Calculated properties

With r²SCAN, we obtain for Sr3Zn4Ge2 in C2/m a real part of the relative permittivity at 633 nm of -4.0 and an Im(ε) at 633 nm of 14.

Calculations on Cu4Ti2Zn3 in #164 with r²SCAN yield a real part of the relative permittivity at 633 nm of 0.63 and an Im(ε) at 633 nm of 14.

Calculations on Cu3Ni in #123 with r²SCAN yield a real part of the relative permittivity at 633 nm of -12 and an Im(ε) at 633 nm of 17.

With r²SCAN, we obtain for S3SeY4 in #194 a real part of the relative permittivity at 633 nm of -11 and an Im(ε) at 633 nm of 5.7.